crystal & symmetry & theory & average on-site IFC (Al) [N/m] & average on-site IFC (O) [N/m] & average on-site IFC (N) [N/m] \\
\hline
Al11O15N & P1, #1 & r²SCAN & 365 & 294 & 438 \\